* Sr2Fe2OSe2F2 in I4/mmm: r2SCAN shifted to the HSE06 gap refractive index at 589 nm (E ⊥ c) 2.26, refractive index n in the crystallographic c direction at λ = 589 nm 2.06
* Cd3PCl3 in P-3m1, at 300 K: r2SCAN+rVV10 intragrain lattice thermal conductivity along a for a grain size of 100 nm 0.79 W m⁻¹ K⁻¹, phonon thermal conductivity in the b direction inside one 100 nm grain 0.79 W m⁻¹ K⁻¹, κ_L along c in a single 100 nm grain 0.52 W m⁻¹ K⁻¹
* K2ZnPbO4 in P2/m, on the lattice of K2CdPbO4: HSE06 hybrid DFT (remark: without LO-TO splitting) top zone-centre optical mode 489 cm-1
* Sc4BS3 in Cmmm: r2SCAN meta-GGA shortest Sc–B bond length 2.39 Å, shortest Sc–S bond length 2.59 Å
* CsCd2 in Imma, no. 74: TASK density of states N(E) averaged over approximately E_F ± 0.2 eV 0.614 states/eV per atom
* monoclinic CuAl(11-2)/B3 AlSb(110): r2SCAN+rVV10 with HSE06 band edges (remark: this method failed a lab check: a barrier's change between two metals on one substrate) n-SBH 0.968 eV, p-SBH 0.586 eV
* Ba4ZnNb3O12 in Im-3m, no. 229: r2SCAN meta-GGA D(E_F) 0.25 per eV per atom
* MoPt2-type VPt2 in Immm, -1% biaxial strain in the (001) plane: HSE06 hybrid DFT lowest Γ-point phonon frequency excluding acoustic modes (imaginary reported as negative) 112.5 cm-1